First-principles data

crystal, space group, system, method, result
Ni1 O6 Rh1 Sr3, R-3c, "(11-20)-oriented surface, terminated by 2 Sr over 2 O", r2SCAN, specific surface energy 1.05 J/m²
In5 N1 Sb4, I-4, -, r2SCAN, calculated band-gap energy 0.00 eV
MnGa2O4, Imma, -, r2SCAN+U, E_f -2.10 eV per atom
Be8 In1 Te12 Zn3, P1, -, r2SCANh, average volume per atom 25.0 Å³ per atom
As3 Cu1 Ge2, Imm2, "(0 1 0)-oriented surface, 5.9 Å thick layer", LDA, DOS near EF (about ±0.2 eV) 0.217 states/eV per atom
As3 Mn4, C2/m, -, r2SCAN, plasma frequency 2.11 eV; r.m.s. Fermi speed 3.25 ×10⁵ m/s; interconnect figure of merit ρλ 39.3 ×10⁻¹⁶ Ω m²; lowest free-carrier plasma energy 1.69 eV; maximum plasma frequency 2.72 eV; ρλ along the most favorable axis 25.3 ×10⁻¹⁶ Ω m²
Cs2PbF6, P-3m1, "(11-20) surface, 12.8 Å film", HSE06, calculated band-gap energy 5.61 eV
BiScSe2, R-3m, -, r2SCAN+rVV10, visible light transmittance of a 10 nm film 37 %; hyperbolic bandwidth 0.97 eV; avg. Im ε_inter for λ from 800 to 2500 nm 1.5